Simulation summary

We ran DFT-HSE06 on CsLaO$_{2}$ in P6$_{3}$/mmc and found that its unit-cell volume is 168.6 Å³, its number of formula units Z is 2 and its volume per atom is 21.07 Å³.

We ran DFT-PBE on C$_{6}$Si$_{5}$Ta in P3m1 and found that its conventional cell volume is 134.2 Å³ and its number of atoms in the cell is 12.

When Ba3GeS3O2 in Cmm2 is calculated with DFT-PBEsol, the volume of the unit cell (18 atoms) is 458.1 Å³.

When argyrodite-type Ag$_{7}$AsS$_{6}$ is calculated with r²SCAN0, the volume of the unit cell is 1168 Å³ and the number of formula units Z is 4.

We ran r²SCAN+rVV10 on C$_{5}$Ta$_{2}$Zr$_{3}$ in R$\bar{3}$m and found that its volume of the conventional unit cell (hexagonal axes, 30 atoms) is 363.9 Å³.

When C$_{2}$NbSi in P6$_{3}$mc is calculated with PW91, the volume of the unit cell is 99.43 Å³ and the number of formula units Z is 2.

We ran WC on BaNbO$_{8}$P$_{2}$ in C2/m and found that its cell volume is 341.0 Å³, its number of formula units Z is 2 and its volume per atom is 14.21 Å³.

We ran DFT-PBE on As$_{3}$Ga$_{8}$P$_{5}$ in Pm and found that its cell volume V is 349.9 Å³ and its number of formula units Z is 1.

When IrLa$_{2}$ in R$\bar{3}$m is calculated with revTPSS, the unit-cell volume (hexagonal axes) is 275.1 Å³ and the number of formula units Z is 3.

We ran DFT-r2SCAN on Ta in Im-3m and found that its unit cell volume is 36.32 Å³ and its number of atoms in the cell is 2.

When C$_{4}$Nb$_{3}$Ta in R$\bar{3}$m is calculated with DFT-PBEsol, the conventional cell volume (hexagonal axes) is 263.9 Å³ and the number of formula units Z is 3.

When As$_{2}$Rh$_{2}$Sr in P3$_{2}$21 is calculated with PET-MAD-S 1.6 (machine-learned potential), the cell volume V (Z = 3) is 309.9 Å³ and the volume per atom is 20.66 Å³.

When AlHf$_{4}$ in I4/m is calculated with DFT-r2SCAN, the unit cell volume is 208.9 Å³ and the number of formula units Z is 2.

When AgGe$_{4}$Ir$_{3}$Sr$_{2}$ in P$\bar{4}$m2 is calculated with DFT-r2SCAN, the cell volume (10 atoms) is 194.3 Å³ and the volume per atom is 19.43 Å³.

When Zr2BN in Cmcm is calculated with MACE-MPA-0 (machine-learned potential), the volume of the unit cell is 207.3 Å³, the number of formula units Z is 4 and the volume per atom is 12.96 Å³.

When CoFK$_{2}$O$_{2}$ in P$\bar{3}$m1 is calculated with DFT-r2SCAN, the cell volume V (6 atoms) is 75.21 Å³.